{"compound": "HfW2(111)/CaMg2Sb2(0001) interface", "method": "r²SCAN+rVV10", "shortest distance across [Å]": 2.79, "interface dipole [eV]": 2.26}
{"compound": "Sb2Te(0001)/La2Zr2O7(110) interface", "method": "r²SCAN+rVV10", "shortest distance across [Å]": 3.17, "interface dipole [eV]": 0.159}